DFT results

At the r²SCAN level, BaTi6O13 (space group P-1) shows a highest phonon frequency of 863 cm-1, a highest longitudinal phonon frequency at gamma of 863 cm-1, a mean phonon frequency of 378 cm-1, a Debye temperature of the mean phonon frequency of 725 K, a widest phonon gap of 14 cm-1 and a zero point energy of 70.3 meV/atom.
According to HSE06, Cu2MoSe4 (space group I-42m) has a calculated smallest direct gap of 1.811 eV and a median energy of the optical transitions of 4.186 eV.
According to PBEsol, zinc-blende InSb (space group F-43m) (ε_[001] = -1.2%, uniaxial) has an energy relative to the unstrained cell of 0.461 meV/atom and a uniaxial stress, positive in tension of -0.390 GPa.
At the r2SCAN+rVV10 level, cubic SrF2 (111) on top of rhombohedral Al2O3 (01-12), fit 2 shows a work of separation of 1.35 J/m², a shortest distance across of 1.75 Å and an interface dipole of -1.58 eV.
At the PBEsol level, ScPtCuSn (space group F-43m) shows a density of states within about 0.2 eV of the Fermi level of 0.359 states/eV per atom, a mean Fermi velocity of 5.192 10⁵ m/s, a shear modulus (Hill average) of 27.44 GPa, a Young's modulus (Hill average) of 77.26 GPa, an elastic constant C11 of 146.4 GPa and an elastic constant C12 of 135.9 GPa.
According to HSE06 + SOC, n-type carriers in SrCuScSeS2 (space group Cmcm) has a Seebeck coefficient at 300 K (doping 1e+18 per cm³) of -468 μV/K, a Seebeck coefficient at 300 K (doping 1e+19 per cm³) of -273 μV/K, a Seebeck coefficient at 300 K (doping 1e+20 per cm³) of -107 μV/K and a Seebeck coefficient at 300 K (doping 1e+21 per cm³) of -32 μV/K.
At the r2SCAN+rVV10 with HSE06 band edges level, interstitial H in BaS2 (space group C2/c) shows a zero phonon line (hole capture at charge 0) of 1.40 eV and a relaxation energy (hole capture at charge 0) of 1.06 eV.
At the r²SCAN level, Hf3Te (space group I-4) shows a volume of 22.0 Å³ per atom.
According to r2SCAN+rVV10, Rb2TaBr6 (space group Fm-3m) has a bulk modulus of 18 GPa.
According to r2SCAN+rVV10, CuGa2AsTe2 (space group I-4m2) (T/K = 300) has a frequency below which heat is carried in 100 nm grains (50%) of 60 cm-1 and a frequency below which heat is carried in 100 nm grains (90%) of 114 cm-1.
At the r²SCAN level, SnIn4Te7 (space group P-3m1) (remark: doubtful: it includes the strain energy of another functional's geometry) shows a formation energy of -0.35 eV per atom.
According to r²SCAN, Tc5Si3 (space group I4/mcm) has an interband ε2 (3 eV) of 18 and an interband ε2 (5 eV) of 12.
At the r²SCAN level, CaYAl (space group P63/mmc) shows a field gradient Vzz (Al) of 0.66 ×10²¹ V/m², a field gradient's asymmetry (Al) of 0.00, a quadrupole coupling size (Al) of 2.35 MHz and a highest NQR line (Al) of 0.705 MHz.
According to r²SCAN, Mg4Pt2Au (space group R-3m) has a reflectance (450 nm) of 63 %, a reflectance (550 nm) of 66 %, a reflectance (633 nm) of 71 % and a reflectance (650 nm) of 72 %.
At the perturbation theory (r2SCAN) level, Rb3Ag3P2 (space group R-3m) shows an electronic permittivity, as AMSET was given it of 6.4.
According to r²SCAN, YMg9Pd2 (space group I41/amd) has an interband ε2 (3 eV) of 9.2 and an interband ε2 (5 eV) of 2.6.